Computed values

Task: estimate the PBE0 result for rock salt CsCl (Fm-3m).
Answer: calculated VBM–CBM gap 7.04 eV
Experimentally, CsCl (Pm-3m) has a band gap of 8.2 eV.

Q: What does PBE0@PBE give for Si2N2O (Cmc2_1) (+1% uniaxial strain parallel to [010])?
A: The calculated VBM–CBM gap is 7.23 eV.